| compound | symmetry | method | result |
|---|---|---|---|
| Ca3PbS4 (calcium lead sulfide) | Pmmm | DD-RSH-CAM with spin-orbit coupling | calculated DD-RSH-CAM minimum direct gap minus fundamental gap 0.00 eV |
| ZnSe3O9 | Cc | DFT-r2SCAN | me* at 2° from [10−1] 1.1 m₀; me* at 6° from [101] 2.6 m₀; electron effective mass along b 3.3 m₀ |